First-principles data

RuRhSb2 [P21/c, monoclinic], element: Sb / PBEsol, harmonic, at constant volume / isochoric heat capacity at T = 298 K from harmonic lattice dynamics (DFT-PBEsol) 94.4 J/(mol K)
BaB2C6 [P6/mmm, hexagonal] / PBEsol, harmonic, at constant volume / isochoric heat capacity at T = 298 K from harmonic lattice dynamics (DFT-PBEsol) 101.7 J/(mol K)
ThSe [Pm-3m], element: Th / PBEsol, harmonic, at constant volume / isochoric heat capacity at T = 298 K from harmonic lattice dynamics (DFT-PBEsol) 48.4 J/(mol K)
La4Si3 [I-43d, cubic] / PBEsol, harmonic, at constant volume / isochoric heat capacity at T = 298 K from harmonic lattice dynamics (DFT-PBEsol) 166.6 J/(mol K)
TlScSe2 [R-3m], element: Tl / PBEsol, harmonic, at constant volume / isochoric heat capacity at T = 298 K from harmonic lattice dynamics (DFT-PBEsol) 96.4 J/(mol K)
CsRbCoH5 [P21/m, monoclinic] / PBEsol, harmonic, at constant volume / isochoric heat capacity at T = 298 K from harmonic lattice dynamics (DFT-PBEsol) 110.4 J/(mol K)
RbAc2CuTeSe3 [Cmcm, orthorhombic], element: Rb / PBEsol, harmonic, at constant volume / isochoric heat capacity at T = 298 K from harmonic lattice dynamics (DFT-PBEsol) 195.2 J/(mol K)
RbNa2Zn3As3 [P63/mcm], element: Na / PBEsol, harmonic, at constant volume / isochoric heat capacity at T = 298 K from harmonic lattice dynamics (DFT-PBEsol) 216.0 J/(mol K)
Y2Au2Sn [P42/mnm, tetragonal] / PBEsol, harmonic, at constant volume / isochoric heat capacity at T = 298 K from harmonic lattice dynamics (DFT-PBEsol) 121.5 J/(mol K)
KNa2Be3Sb3 [P-62m], element: Na / PBEsol, harmonic, at constant volume / isochoric heat capacity at T = 298 K from harmonic lattice dynamics (DFT-PBEsol) 198.0 J/(mol K)
γ-LiFeO2 / PBEsol, harmonic, at constant volume / isochoric heat capacity at T = 298 K from harmonic lattice dynamics (DFT-PBEsol) 79.6 J/(mol K) [lab value: LiFeO2 (phase not stated): heat capacity = 82.8 J/(mol K) (298 K)]
YO(OH) [Pmn21, orthorhombic] / PBEsol, harmonic, at constant volume / isochoric heat capacity at T = 298 K from harmonic lattice dynamics (DFT-PBEsol) 69.6 J/(mol K)